Computed values

MS-PBEl predicts that InPO₄ (F4̄3m, cubic) has a calculated VBM–CBM gap of 3.54 eV. In experiments on InPO4 (Cmcm), the band gap is 3.8 eV.

HSE06 gives a (010) film of Ag2AlF5 (about 14 Å thick (on the ordered crystal's own axes), with Cl for the outermost F) a calculated VBM–CBM gap of 2.74 eV.